formula	method	result
Al-doped 4H-SiC (N_Al = 10^19.7 cm⁻³, T_growth = 2000 °C, anion share = 0.8)	VASP (PBEsol with hybrid band edges)	log10 p (cm^-3) 17.24; acceptor energy level 0.354 eV; supersaturation expressed as a chemical potential difference -0.279 eV
lithium-doped CuI with a dopant concentration of 10^19.25 cm⁻³, grown at 250 °C and anion share 0.6	VASP (PBEsol with hybrid band edges)	log10 p (cm^-3) 18.59; acceptor energy level 0.150 eV; log10 of the compensating charge concentration in cm⁻³ 17.28; log₁₀ solid solubility (cm⁻³) 21.27; supersaturation expressed as a chemical potential difference -0.210 eV
niobium-doped WSe2 with a dopant concentration of 10^20.7 cm⁻³, grown at 1100 °C with anion share 0.6 and a hydrogen partial pressure of 10^0 bar	HSE06 defect energies in mass action	log10 p (cm^-3) 20.69; log₁₀ solid solubility (cm⁻³) 21.05; supersaturation expressed as a chemical potential difference -0.232 eV
MoSe2 with 40% WSe2, doped with 10^18 cm⁻³ Nb, grown at 900 °C with anion share 0.65	VASP (PBEsol with hybrid band edges)	log10 p (cm^-3) 17.35; acceptor energy level 0.144 eV; log₁₀ solid solubility (cm⁻³) 20.61; supersaturation expressed as a chemical potential difference -1.19 eV
beryllium-doped GaP (10^17.5 cm⁻³) codoped with sulfur (10^17.3 cm⁻³) and grown at T = 1000 °C with anion share 0	VASP (PBEsol)	log10 p (cm^-3) 17.02; acceptor energy level 0.0392 eV; log10 of the compensating charge concentration in cm⁻³ 17.3; supersaturation expressed as a chemical potential difference -0.563 eV
CuGaS2 + 46% CuGaSe2 (dopants: Zn 10^20.5/cm³ and Ge 10^20.25/cm³, growth conditions: 950 °C, anion share 1, Cu share 1)	HSE (33% exact exchange) defect energies with mass action	log10 p (cm^-3) 19.65; log₁₀ solid solubility (cm⁻³) 20.85; supersaturation expressed as a chemical potential difference -0.125 eV
GaSb with 30% GaAs, doped with 10^20.3 cm⁻³ Zn, grown at 500 °C with anion share 0.6 and 10^−1 bar of hydrogen, annealed at 400 °C	VASP (PBEsol)	log10 p (cm^-3) 20.30; acceptor energy level 0.0137 eV; log₁₀ solid solubility (cm⁻³) 20.57; supersaturation expressed as a chemical potential difference -0.168 eV
beryllium-doped BP with a dopant concentration of 10^18 cm⁻³, grown at 1100 °C and anion share 0.5	VASP (PBEsol)	log10 p (cm^-3) 17.83; acceptor energy level 0.0710 eV; log10 of the compensating charge concentration in cm⁻³ 12.93
sodium-doped SnS with a dopant concentration of 10^18.3 cm⁻³, grown at 650 °C and anion share 1	VASP (PBEsol with hybrid band edges)	log10 p (cm^-3) 19.75; acceptor energy level 0.00140 eV; log10 of the compensating charge concentration in cm⁻³ 14.17; supersaturation expressed as a chemical potential difference -0.600 eV